* Ir2SiO7 (space group C2/c): DFT-r2SCAN calculated band gap 0.00 eV
* AgCuF3 (space group P6_3/mmc): r2SCAN+U calculated band gap 1.15 eV
* Na4(CN)2(CN2) (space group I-42d): DFT-HSE06 calculated band gap 4.91 eV
* Cs2PdTe2 (space group Immm), (100) surface plane, t_film = 6.1 Å: DFT-HSE06 calculated band gap 0.00 eV